Task: estimate the r2SCAN+U result for the copper nickel fluoride Cu2NiF5 in Cmcm (absolute temperature 300 K).
Answer: cubic forces at classical thermal displacements percent of harmonic 27, four phonon percent of heat carrying phonons scattering 16 and tunnelling percent of conductivity 19

Q: What does r²SCAN give for the zinc tantalum oxide Zn3Ta2O8 in C2/c (absolute temperature 300 K)?
A: The cubic forces at classical thermal displacements percent of harmonic is 17, the four phonon percent of heat carrying phonons scattering is 7 and the tunnelling percent of conductivity is 7.

Q: What does r2SCAN+rVV10 give for chalcopyrite CdSiSb2 (absolute temperature 600 K)?
A: The cubic forces at classical thermal displacements percent of harmonic is 26, the four phonon percent of heat carrying phonons scattering is 31 and the tunnelling percent of conductivity is 4.

Task: estimate the r2SCAN+U result for the potassium nickel fluoride K2Ni3F8 in C2/m (absolute temperature 300 K).
Answer: cubic forces at classical thermal displacements percent of harmonic 24, four phonon percent of heat carrying phonons scattering 9 and tunnelling percent of conductivity 9